Calculated properties

We ran AMSET without the carriers' screening of phonons (r2SCAN's bands fitted to HSE06's, with spin-orbit coupling) on HgTe₆ (space group C2) and found that its fraction of electron scattering due to polar phonons in the pure crystal at 300 K is 87 %, its ratio of the maximum n-type power factor along the best axis to the worst-axis power factor at the same carrier concentration (AMSET, 300 K) is 3.1, its maximum n-type power factor along the best axis at 300 K (AMSET) is 29.7 μW/(cm K²), its AMSET n-type conductivity at 300 K for n = 10¹⁹ cm⁻³ is 75 S/cm and its electron mobility at n = 10¹⁹ cm⁻³ and 300 K (AMSET) is 47 cm²/(V s).